DFT results

rev-vdW-DF2 predicts that Nb2WB6 (R-3m, rhombohedral) has a cell volume V (hexagonal axes, Z = 3) of 246.3 Å³.
MACE-MPA-0 (machine-learned potential) gives K3Ta2NbS9 (P4/mmm, tetragonal) a cell volume V of 348.3 Å³, a number of formula units Z of 1 and a volume per atom of 23.22 Å³.
r²SCAN predicts that In2BAl2Sb5 (Imm2, orthorhombic) has a cell volume V (20 atoms) of 579.7 Å³.
r²SCAN gives MgWO4 (Imma, orthorhombic) a cell volume V of 310.3 Å³ and a number of atoms in the cell of 24.
r²SCAN predicts that LaZr2Zn (P4/mmm) has a cell volume V of 92.89 Å³ and a number of atoms in the cell of 4.
r²SCAN predicts that Ta3VC4 (Cmmm, orthorhombic) has a cell volume V (16 atoms) of 171.5 Å³.
r²SCAN predicts that HfVCrGa4 (P4/nmm, tetragonal) has a cell volume V (14 atoms) of 215.6 Å³.
r²SCAN gives Li2Mg6Si3 (Immm, orthorhombic) a cell volume V (22 atoms) of 407.9 Å³ and a volume per atom of 18.54 Å³.